First-principles data

| crystal | symmetry | method | remark | result |
|---|---|---|---|---|
| AuAg4 | I4/m | SevenNet-l3i5 (machine-learned potential) | - | volume of the conventional unit cell 181.1 Å³; number of formula units Z 2 |
| K2MgSb | No. 129 | r²SCAN | - | volume of the conventional unit cell (Z = 2) 335.1 Å³; volume per atom 41.89 Å³ |
| Mg2SnHgSe4 | No. 12 | r²SCAN | - | volume of the conventional unit cell 369.7 Å³; number of formula units Z 2 |
| MgZrS2 | P63/mmc | GGA-PBE | - | volume of the conventional unit cell 142.7 Å³; number of atoms in the cell 8; volume per atom 17.84 Å³ |
| Mn3Te2Cl4 | No. 58 | r2SCAN+rVV10 | - | volume of the conventional unit cell 435.8 Å³; number of atoms in the cell 18 |
| Hg3ZnS2Te2 | No. 25 | GGA-PBEsol | - | volume of the conventional unit cell (8 atoms) 223.9 Å³ |
| Si2O3F2 | No. 122 | r²SCAN | - | volume of the conventional unit cell 1426 Å³; number of formula units Z 8 |
| Al4N2PAs | No. 121 | r²SCAN | - | volume of the conventional unit cell (Z = 2) 242.7 Å³; volume per atom 15.17 Å³ |
| ScGaN2 | No. 123 | SevenNet-l3i5 (machine-learned potential) | - | volume of the conventional unit cell 43.39 Å³; number of formula units Z 1 |
| CuAu-type In0.5Ga0.5As | - | GGA-PBE | - | volume of the conventional unit cell (4 atoms) 106.5 Å³ |
| Zr4Rh4AsP3 | No. 215 | LDA | - | volume of the conventional unit cell 206.8 Å³; number of formula units Z 1 |
| BaMn3Se4 | No. 62 | r²SCAN | - | volume of the conventional unit cell (Z = 4) 901.4 Å³ |
| Pt5Ag4 | No. 139 | r2SCAN+SOC | - | volume of the conventional unit cell 287.2 Å³; number of formula units Z 2; volume per atom 15.95 Å³ |
| TaNbN2 | No. 187 | GGA-PBEsol | - | volume of the conventional unit cell 41.71 Å³; number of formula units Z 1; volume per atom 10.43 Å³ |
| Y3LuZn2In2 | No. 115 | GGA-PBEsol | - | volume of the conventional unit cell (8 atoms) 187.3 Å³ |
| CoCu2Al4 | No. 166 | GGA-PBEsol | - | volume of the conventional unit cell (hexagonal axes, Z = 3) 279.1 Å³ |
| WO3 | Pm-3m | GGA-PBE | - | volume of the conventional unit cell (4 atoms) 56.34 Å³ |
| TaNbS5 | No. 31 | SevenNet-l3i5 (machine-learned potential) | doubtful: it relaxed to a cell whose proportions differ from the given one's by over 8% | volume of the conventional unit cell 468.0 Å³; number of atoms in the cell 14 |
| Na2TaNbO6 | No. 146 | MACE-MPA-0 (machine-learned potential) | - | volume of the conventional unit cell (hexagonal axes) 372.2 Å³; number of formula units Z 3; volume per atom 12.41 Å³ |
| half-Heusler MgCuSb | No. 216 | r²SCAN | - | volume of the conventional unit cell (Z = 4) 236.8 Å³ |
| Y8P4Te3Se | Imm2 | r²SCAN | - | volume of the conventional unit cell 813.2 Å³; number of atoms in the cell 32; volume per atom 25.41 Å³ |
| Mn5Si3O12 | C2/c | r²SCAN | - | volume of the conventional unit cell (160 atoms) 1651 Å³ |
| EuNi2Ru2B4 | P-4 | GGA-PBE | - | volume of the conventional unit cell 211.3 Å³; number of atoms in the cell 18 |
| K2ThMo3O12 | No. 15 | r²SCAN | - | volume of the conventional unit cell (72 atoms) 1165 Å³; volume per atom 16.18 Å³ |
| ScTi2Cr3 | No. 123 | GGA-PBEsol | not the ground state | volume of the conventional unit cell (Z = 1) 88.23 Å³; volume per atom 14.71 Å³ |
| TaRh2Zn | No. 123 | HISS | - | volume of the conventional unit cell (Z = 1) 58.27 Å³ |
| Ga8NAs7 | No. 146 | GGA-PBEsol | - | volume of the conventional unit cell (hexagonal axes) 926.6 Å³; number of atoms in the cell 48 |
| USi2 | I41/amd | GGA-PBEsol | - | volume of the conventional unit cell (Z = 4) 209.5 Å³ |
| HfZrSiN3 | P3m1 | SevenNet-l3i5 (machine-learned potential) | - | volume of the conventional unit cell 63.64 Å³; number of atoms in the cell 6 |
| cinnabar-type HgSe | No. 152 | MACE-MPA-0 (machine-learned potential) | - | volume of the conventional unit cell (6 atoms) 175.2 Å³ |
| W2SO5 | No. 99 | HSE | - | volume of the conventional unit cell (8 atoms) 153.3 Å³ |
| CsMgCl3 | No. 194 | GGA-PBEsol | - | volume of the conventional unit cell 275.6 Å³; number of formula units Z 2 |